Simulation summary

Q: What does r2SCAN+D3(BJ) give for YZnPSe (space group R-3m, rhombohedral)?
A: The unit cell volume (hexagonal axes) is 549.6 Å³ and the number of atoms in the cell is 24.

Q: What does r²SCAN give for hafnium nitride (HfN) (space group P63/mmc, hexagonal)?
A: The unit cell volume is 94.40 Å³ and the number of atoms in the cell is 8.

Q: What does r2SCAN+rVV10 give for NiIn2 (space group Fddd)?
A: The unit cell volume (48 atoms) is 863.9 Å³ and the volume per atom is 18.00 Å³.

Q: What does GGA-PBEsol give for hexagonal lanthanum oxysulfide?
A: The unit cell volume (5 atoms) is 95.95 Å³.